Q: What does RPBE give for the (10-13) face of Ni4BiSb3 (space group #187) (slab: large)?
A: The RPBE-calculated hydrogen adsorption energy ΔE_H* is 0.09 eV, the RPBE-calculated sulfur adsorption energy ΔE_S* is -0.77 eV and the difference in energy of adsorption (H minus S) at the GGA-RPBE level is 0.87 eV.

Q: What does r2SCAN+rVV10 with HSE06 band edges give for monoclinic SrGeO3(11-1)/hexagonal InN(10-10)?
A: The band offset VBM(SrGeO3) − VBM(InN) is -2.48 eV and the band offset CBM(SrGeO3) − CBM(InN) is 2.10 eV.

Q: What does DFT-HSE06 give for ordered ZnTe0.5Se0.5 (space group #115)?
A: The calculated VBM–CBM gap is 1.95 eV.
Experimentally, ZnTe0.5Se0.5 (alloy, F-43m) has a band gap of 2.3 eV.

Task: estimate the DFT-r2SCAN result for a neutral In vacancy (site 1 of 4) in In4Al4PAs7 (space group #160) (48-atom cell, from the pure elements).
Answer: energy of formation 3.63 eV